Simulation summary

compound	symmetry	case	theory	remark	net moment [μB/atom]
rhombohedral Ba2Co7As24	#148	-	DFT-LDA	-	0.0
TiMnFeAl	F-43m	(110) surface, 6.2 Å film	GAM	doubtful	1.0
hexagonal CsTiI3	#194	-	PBEsol+SOC	-	0.3
LuAlO3	Pnma	-	r2SCAN meta-GGA	-	0.0
orthorhombic zinc metaarsenite	#62	-	r²SCAN+rVV10	-	0.0
triclinic Ba2CaRuSb3	#2	-	r2SCAN meta-GGA	the magnetic order is undecided	0.0
Li3NiO2	P42/mnm	-	HSE06 hybrid DFT	-	0.2
La5Zn2Ga	I4/mcm	-	r2SCAN meta-GGA	-	0.2
cubic Ba2TbSbO6	#225	-	DFT (PBEsol)	-	0.6
orthorhombic NaBi4Mg2O4F9	#36	-	HSE06 hybrid DFT	-	0.0
TlFeHfS3	Cmcm	-	r2SCAN meta-GGA	-	0.0
monoclinic K2SeI6	#14	-	r²SCAN+rVV10	-	0.0
monoclinic MnFe2SnC	#12	-	r2SCAN meta-GGA	-	0.0
rhombohedral Al3C	#166	-	r²SCAN+rVV10	-	0.0
gamma-tin(IV) nitride	-	-	r²SCANh	-	0.0
tetragonal BaLaSbO5	#139	-	r2SCAN meta-GGA	-	0.0
tetragonal Ba3Sr12La	#123	-	r2SCAN meta-GGA	-	0.0
FePt2	-	thin film exposing the (10-10) face, thickness ≈ 13 Å, Mn substituted for the outermost Fe	HSE06 hybrid DFT	-	1.5
tetragonal Ca2FeIr4Si3	#115	-	r2SCAN meta-GGA	-	0.0
Li5Ag2CuMg4Ge4Te16	P-4	-	r2SCAN meta-GGA	-	0.0
triclinic ScHf2Mn9	#1	-	r2SCAN meta-GGA	-	0.0
orthorhombic RbFe2F6	#62	-	r²SCAN+U	-	0.0
orthorhombic dithorium trisulfide	#62	-	r2SCAN meta-GGA	the magnetic order is undecided	0.1
PbSb2O6-type strontium metaantimonate	#162	-	HSE06 hybrid DFT	-	0.0
ScNiP	Pnma	-	r2SCAN meta-GGA	-	0.0
tetragonal BaSr2InO	#123	-	r²SCAN+rVV10	-	0.0
hexagonal ZrIrIn	#189	-	r2SCAN meta-GGA	-	0.0
ScIrH6	R-3m	-	r2SCAN meta-GGA	-	0.0
monoclinic Rb2NaCu2Cl6	#12	-	r²SCAN+U+rVV10	-	0.1
tetragonal GdSb2	#129	-	PBEsol+U	-	0.0
NpPd3	Pm-3m	-	r2SCAN meta-GGA	-	0.0
tetragonal Al4GeTe4	#82	-	r²SCAN+rVV10	-	0.0